Simulation summary

Q: What does DFT-r2SCAN give for FeSi (iron monosilicide) [F-43m, no. 216] (remark: another spin order may be lower)?
A: The net moment is 2.27 μB/formula unit.

Q: What does r²SCAN+rVV10 give for Na3Mn4Te6 [C2/m, no. 12]?
A: The magnetic moment per formula unit is 0.00 μB.

Q: What does PW91 give for Co2NiIn [I4/mmm, no. 139] (remark: another spin order may be lower)?
A: The total magnetic moment is 3.03 μB per formula unit.

Q: What does DFT-r2SCAN give for U2O2Se [P-3m1, no. 164]?
A: The magnetic moment is 0.00 μB per formula unit.

Q: What does DFT-r2SCAN give for Co5Ni [P-62m, no. 189]?
A: The net magnetic moment is 9.50 μB/formula unit.

Task: estimate the r²SCAN+rVV10 result for MgBe(BH4)4 [P-4, no. 81].
Answer: magnetic moment 0.00 μB/formula unit

Task: estimate the DFT-r2SCAN result for Fe3Pt12Cu [P4/mmm, no. 123].
Answer: total magnetic moment 14.17 μB/formula unit

Q: What does DFT-PBEsol give for PbNi2Sn2O7 [I4/mmm, no. 139] (remark: not the ground state)?
A: The magnetic moment is 3.72 μB/formula unit.

Q: What does DFT-r2SCAN give for Bi2SnS5 [Pbam]?
A: The total magnetic moment is 0.00 μB/formula unit.

Task: estimate the DFT-r2SCAN result for Ba3Ge2N2 [P21/m, no. 11].
Answer: magnetic moment 0.00 μB per formula unit

Q: What does DFT-r2SCAN give for ScOs3B4 [Cmcm, no. 63]?
A: The magnetic moment is 0.00 μB per formula unit.

Task: estimate the DFT-HSE06 result for La16InGa15O48 [R-3, no. 148].
Answer: magnetic moment per formula unit 0.00 μB

Q: What does optB86b-vdW give for Fe3Pt6MnNi2 [C2/m] (remark: not the ground state)?
A: The net magnetic moment is 15.75 μB per formula unit.

Q: What does HSEsol give for Ag16ScIn7Al8Se32 [I-4, no. 82]?
A: The magnetic moment is 0.00 μB per formula unit.

Task: estimate the DFT-PBE result for CdCrSeTe [R3m] (remark: another spin order may be lower).
Answer: magnetic moment 4.0 μB per formula unit

Q: What does DFT-PBEsol give for Ho2ThMgAs4 [P4/mmm] (remark: 4f moments left out)?
A: The total spin moment is 0.00 μB/formula unit.